{"formula": "tetragonal AgORb", "sg": "I4/mmm", "xc": "PBE", "magnetic moment per formula unit [μB]": 0.00}
{"formula": "tetragonal HfRuSbTc", "sg": "P4/nmm", "xc": "r²SCAN+rVV10", "magnetic moment per formula unit [μB]": 0.00}
{"formula": "triclinic Ni2O3Sb", "sg": "P-1", "xc": "r²SCAN+U", "total magnetic moment [μB/formula unit]": 0.00}
{"formula": "cubic GdIr2", "sg": "Fd-3m", "xc": "r²SCAN+D3", "net moment [μB/formula unit]": 7.1}
{"formula": "ScAlO3", "sg": "C2/m", "xc": "r2SCAN", "magnetic moment [μB/formula unit]": 0.00}
{"formula": "orthorhombic AgAs2Tb", "sg": "Pnma", "xc": "r²SCAN+rVV10", "remark": "4f moments left out", "total spin moment [μB per formula unit]": 0.00}
{"formula": "Cs2NiPt2Se4", "sg": "Fmmm", "xc": "r²SCAN+rVV10", "magnetic moment [μB/formula unit]": 0.00}
{"formula": "monoclinic NiO4ScZn", "sg": "C2/c", "xc": "r²SCAN+U", "magnetic moment [μB/formula unit]": 0.00}